Simulation summary

compound  symmetry  method  remark  result
MoZn7  Fm-3m, cubic  r2SCAN + SOC  The undoped crystal's own electrons and holes change the coefficient by 10 μV/K or more up to 10²¹ per cm³ at 300 K, up to 10²¹ at 600 K and up to 10²¹ at 900 K, and the second set's often at heavier doping and lower temperature too. Those values hang on the overlap, and on giving electrons and holes the same relaxation time. HSE06 gives these bands no gap  undoped conductivity over relaxation time (300 K) 390 ×10¹⁸ per Ω m s; undoped conductivity over relaxation time (600 K) 390 ×10¹⁸ per Ω m s; undoped conductivity over relaxation time (900 K) 390 ×10¹⁸ per Ω m s
MnCr2VO8  Cmmm, orthorhombic  HSE06  -  theoretical gap of one spin 2.21 eV